Simulation summary

CsAsF₆ [R3̄, rhombohedral]; r²SCAN; volume of the conventional unit cell (hexagonal axes) 407.5 Å³; number of formula units Z 3; volume per atom 16.98 Å³
IrNbTaTi [F4̄3m, cubic]; r²SCAN; volume of the conventional unit cell 258.2 Å³; number of atoms in the cell 16
Sr2FeWO6 [Fm-3m]; r²SCAN; volume of the conventional unit cell 498.9 Å³; number of formula units Z 4
NiGaF5 [C2221]; r²SCAN+U; volume of the conventional unit cell (140 atoms) 1534 Å³